Computed values

Formula  Space group  Theory  Result
BC7Cs  Amm2  PET-OMat-S (machine-learned potential)  volume of the unit cell 269.4 Å³; number of atoms in the cell 18
AuHfIn  F-43m  GGA-PBEsol  conventional cell volume 261.0 Å³; number of atoms in the cell 12
Cu3Nb2V5  P3m1  r²SCAN  conventional cell volume 1125 Å³; number of atoms in the cell 80
Cd3SSe2TeZn  Amm2  vdW-DF2  unit cell volume 499.3 Å³; number of formula units Z 2
HgIn2Te2  P21/m  r2SCAN+rVV10  volume of the conventional unit cell 301.5 Å³; number of atoms in the cell 10
BaBPO5  P3221  r²SCAN  unit cell volume 308.6 Å³; number of atoms in the cell 24
BaCoS2  P2_1/m  r2SCAN+rVV10  volume of the conventional unit cell (Z = 4) 362.7 Å³; volume per atom 22.67 Å³
Bi3Sr2  C2/m  MACE-MPA-0 (machine-learned potential)  cell volume V (Z = 2) 367.9 Å³
HfZr2TiSe8  I-42m  GGA-PBE  conventional cell volume (24 atoms) 574.1 Å³
AlCaGe2Pd  I-4m2  r²SCAN  unit cell volume (10 atoms) 187.1 Å³
NiGe2  C2/m  r²SCAN  cell volume V (12 atoms) 180.1 Å³; volume per atom 15.01 Å³
MoReV2  F-43m  mBEEF  volume of the conventional unit cell 222.2 Å³; number of formula units Z 4
chlorine (Cl)  I4/mmm  vdW-DF2  conventional cell volume (2 atoms) 50.59 Å³; volume per atom 25.30 Å³
chalcopyrite copper aluminum disulfide  I-42d  r²SCAN  unit cell volume (16 atoms) 293.2 Å³
As2Ni2Yb  I4/mmm  GGA-PBEsol  volume of the conventional unit cell (10 atoms) 155.2 Å³; volume per atom 15.52 Å³
Heusler Co2GeZn  -  r²SCAN  unit cell volume 184.3 Å³; number of atoms in the cell 16; volume per atom 11.52 Å³